Calculations on In2Au8Ge (space group Immm) with PET-MAD-S 1.6 (machine-learned potential) yield a unit cell volume (Z = 2) of 420.3 Å³ and a volume per atom of 19.10 Å³.

Calculations on NaCl-type BeS with PET-OMat-S (machine-learned potential) yield a unit cell volume of 99.81 Å³ and a number of formula units Z of 4.

Calculations on InAu2 (space group Pnma) with PET-OMat-S (machine-learned potential) yield a unit cell volume (Z = 4) of 239.3 Å³.

Calculations on Ag6In (space group C2/m) with r2SCAN+SOC yield a unit cell volume (Z = 2) of 250.2 Å³.

Calculations on D022-Ga3Ti with DFT-PBEsol yield a unit cell volume (8 atoms) of 121.8 Å³.

With DFT (r2SCAN), we obtain for Ta5Hf4NaC8Sb2 (space group R-3m) a unit cell volume (hexagonal axes, Z = 3) of 826.8 Å³.

Calculations on Ta3SbS8 (space group P63mc) with DFT (r2SCAN) yield a unit cell volume (Z = 2) of 540.5 Å³.

Calculations on Ag3SF2 (space group C2/m) with optB88-vdW yield a unit cell volume of 196.5 Å³ and a number of formula units Z of 2.